Task: estimate the r2SCAN+rVV10 result for amorphous 57.5TiO2–14.9La2O3–27.6SiO2 (mol%) (remark: a learned potential made the glass).
Answer: S_vib at room temperature 2.21 k_B per atom and ZPVE 77.2 meV atom⁻¹

Task: estimate the r2SCAN+rVV10 result for amorphous Ge35Sb32S33 (remark: a learned potential made the glass).
Answer: S_vib at room temperature 4.49 k_B per atom and ZPVE 30.8 meV atom⁻¹

Task: estimate the r2SCAN+rVV10 result for amorphous 37.9La2O3–62.1SiO2 (mol%) (remark: a learned potential made the glass).
Answer: S_vib at room temperature 2.47 k_B per atom and ZPVE 76.0 meV atom⁻¹

Task: estimate the r2SCAN+rVV10 result for a-Al0.54Hf0.46O0.794N0.624 (remark: a learned potential made the glass).
Answer: S_vib at room temperature 2.01 k_B per atom and ZPVE 80.1 meV atom⁻¹

Task: estimate the r2SCAN+rVV10 result for amorphous 49SnO2–40.6ZnO–4.2In2O3–6.2GeO2 (mol%) (remark: a learned potential made the glass).
Answer: S_vib at room temperature 2.54 k_B per atom and ZPVE 65.2 meV atom⁻¹

Q: What does r2SCAN+rVV10 give for amorphous 50Al2O3–50B2O3 (mol%) (remark: a learned potential made the glass)?
A: The S_vib at room temperature is 1.53 k_B per atom and the ZPVE is 111 meV atom⁻¹.

Task: estimate the r2SCAN+rVV10 result for amorphous Si45H28N27 at 1.981 g/cm³ (remark: a learned potential made the glass).
Answer: S_vib at room temperature 1.49 k_B per atom and ZPVE 131 meV atom⁻¹

Task: estimate the r2SCAN+rVV10 result for amorphous 80SnO2–12SiO2–8ZnO (mol%) (remark: a learned potential made the glass).
Answer: S_vib at room temperature 2.30 k_B per atom and ZPVE 72.5 meV atom⁻¹

Task: estimate the r2SCAN+rVV10 result for amorphous Si85Al15 oxynitride with 50% N (remark: a learned potential made the glass).
Answer: S_vib at room temperature 1.38 k_B per atom and ZPVE 107 meV atom⁻¹

Task: estimate the r2SCAN+rVV10 result for a-Al0.76Hf0.17Si0.07O1.433N0.125 (remark: a learned potential made the glass).
Answer: S_vib at room temperature 1.71 k_B per atom and ZPVE 88.0 meV atom⁻¹

Task: estimate the r2SCAN+rVV10 result for amorphous 62.6Al2O3–37.4SiO2 (mol%) (remark: a learned potential made the glass).
Answer: S_vib at room temperature 1.58 k_B per atom and ZPVE 94.7 meV atom⁻¹

Q: What does r2SCAN+rVV10 give for amorphous In56Zn44 oxide (remark: a learned potential made the glass)?
A: The S_vib at room temperature is 2.78 k_B per atom and the ZPVE is 58.4 meV atom⁻¹.

Task: estimate the r2SCAN+rVV10 result for amorphous Ge44As24Se32 (remark: a learned potential made the glass).
Answer: S_vib at room temperature 4.57 k_B per atom and ZPVE 28.5 meV atom⁻¹

Task: estimate the r2SCAN+rVV10 result for a-Si0.65La0.35O0.644N0.787 (remark: a learned potential made the glass).
Answer: S_vib at room temperature 1.98 k_B per atom and ZPVE 89.6 meV atom⁻¹

Q: What does r2SCAN+rVV10 give for amorphous 64Al2O3–36Y2O3 (mol%) (remark: a learned potential made the glass)?
A: The S_vib at room temperature is 1.97 k_B per atom and the ZPVE is 79.7 meV atom⁻¹.

Task: estimate the r2SCAN+rVV10 result for amorphous Ta60Nb30Y10 oxide (remark: a learned potential made the glass).
Answer: S_vib at room temperature 2.45 k_B per atom and ZPVE 70.8 meV atom⁻¹

Q: What does r2SCAN+rVV10 give for a-Si0.58Al0.42O0.768N0.681 (remark: a learned potential made the glass)?
A: The S_vib at room temperature is 1.43 k_B per atom and the ZPVE is 102 meV atom⁻¹.

Q: What does r2SCAN+rVV10 give for amorphous 71SiO2–29B2O3 (mol%) (remark: a learned potential made the glass)?
A: The S_vib at room temperature is 1.67 k_B per atom and the ZPVE is 115 meV atom⁻¹.

Task: estimate the r2SCAN+rVV10 result for amorphous 73.4SiO2–20.9Al2O3–5.7B2O3 (mol%) (remark: a learned potential made the glass).
Answer: S_vib at room temperature 1.66 k_B per atom and ZPVE 103 meV atom⁻¹

Q: What does r²SCAN give for Co59Y25B16 metallic glass (remark: a learned potential made the glass)?
A: The S_vib at room temperature is 3.64 k_B per atom and the ZPVE is 40.3 meV atom⁻¹.

Q: What does r2SCAN+rVV10 give for a-Sb60Se30Te10 (remark: a learned potential made the glass)?
A: The S_vib at room temperature is 5.68 k_B per atom and the ZPVE is 19.4 meV atom⁻¹.

Task: estimate the r2SCAN+rVV10 result for a-In20As8Te72 (remark: a learned potential made the glass).
Answer: S_vib at room temperature 5.94 k_B per atom and ZPVE 17.9 meV atom⁻¹

Q: What does r2SCAN+rVV10 give for a-Si46N33H21 (ρ = 2.543 g/cm³) (remark: a learned potential made the glass)?
A: The S_vib at room temperature is 1.32 k_B per atom and the ZPVE is 125 meV atom⁻¹.

Task: estimate the r2SCAN+rVV10 result for a-Ge18Si12Te70 (remark: a learned potential made the glass).
Answer: S_vib at room temperature 5.45 k_B per atom and ZPVE 23.8 meV atom⁻¹